Computed values

When FePt<sub>2</sub>Ni intermetallic (P4/mmm) is calculated with PET-OMat-S (machine-learned potential), the volume of the conventional unit cell (4 atoms) is 54.68 Å³ and the volume per atom is 13.67 Å³. When yttrium uranium oxide (YUO<sub>4</sub>) (R-3m) is calculated with DFT (r2SCAN), the volume of the conventional unit cell (hexagonal axes) is 230.8 Å³, the number of formula units Z is 3 and the volume per atom is 12.82 Å³.